Computed values

According to PET-OMat-S (machine-learned potential), Zr2HgAl [P4/mmm] has a unit cell volume (Z = 1) of 81.59 Å³ and a volume per atom of 20.40 Å³.

According to r²SCAN+rVV10, AgBrI [P-1] has a unit-cell volume of 181.7 Å³ and a number of atoms in the cell of 6.

According to PET-OMat-S (machine-learned potential), IrPdSi₂ [Pmn2₁] has a volume of the conventional unit cell (8 atoms) of 118.1 Å³.

According to r2SCAN, GaLu₃Ni [C2/m] has a unit cell volume of 440.2 Å³ and a number of atoms in the cell of 20.

According to r²SCAN-L, Y2AgAuTe [Amm2] has a unit-cell volume of 266.3 Å³ and a number of formula units Z of 2.

At the LDA level, WNbC2 [Pmm2] shows a unit-cell volume of 42.98 Å³, a number of formula units Z of 1 and a volume per atom of 10.74 Å³.

According to PBEsol, HfZr3N4 [Imm2] has a cell volume (16 atoms) of 187.1 Å³ and a volume per atom of 11.69 Å³.

According to HSE03, AgGaSc [Imm2] has a conventional cell volume of 225.1 Å³, a number of atoms in the cell of 12 and a volume per atom of 18.76 Å³.

According to r2SCAN, LiHfCoGe [F-43m] has a cell volume (16 atoms) of 214.1 Å³.

At the PBE level, CoOPtSe [R3m] shows a cell volume (hexagonal axes, 12 atoms) of 170.6 Å³.

According to PBEsol, B₂Fe₂Tb [I4/mmm] has a cell volume V of 119.0 Å³ and a number of atoms in the cell of 10.

At the r2SCAN level, C₃Ta₂Zr [Immm] shows a volume of the conventional unit cell of 140.0 Å³ and a number of atoms in the cell of 12.

According to r²SCAN+SOC, BCu₂GaSe₄ [I-4] has a conventional cell volume of 308.7 Å³, a number of formula units Z of 2 and a volume per atom of 19.29 Å³.

At the r2SCAN level, CdLuNO [Pmma] shows a volume of the unit cell of 122.0 Å³, a number of formula units Z of 2 and a volume per atom of 15.25 Å³.

According to r²SCAN-L, CoPtCu [P4/nmm] has a volume of the conventional unit cell of 77.23 Å³ and a number of atoms in the cell of 6.

At the PBEsol level, GeHf₂O₈Zr [Pmm2] shows a unit cell volume of 129.5 Å³, a number of atoms in the cell of 12 and a volume per atom of 10.80 Å³.

At the PBE+U level, Gd₆Rh₄Te₁₅ [C2/m] shows a cell volume (Z = 2) of 1420 Å³.

At the PBEsol level, KCN [Pnma] shows a cell volume V (12 atoms) of 461.0 Å³.

At the PET-OMAD-S (machine-learned potential) level, KCdCl3 [Pm-3m] shows a unit-cell volume of 137.1 Å³ and a number of formula units Z of 1.

At the PBE level, Ge₃Hf₃N₈ [C2] shows a unit cell volume of 359.1 Å³ and a number of atoms in the cell of 28.

At the r²SCAN+rVV10 level, CILu [C2/m] shows a volume of the unit cell of 275.3 Å³ and a number of formula units Z of 4.

According to PBE, CrB-type AlHf has a unit-cell volume of 152.4 Å³ and a number of atoms in the cell of 8.

According to r2SCAN, rhodium triphosphide (RhP₃) [R-3c] has a volume of the conventional unit cell (hexagonal axes) of 356.9 Å³ and a number of formula units Z of 6.

At the LDA level, BrCsK₂O [P4/mmm] shows a unit cell volume (Z = 1) of 145.3 Å³ and a volume per atom of 29.06 Å³.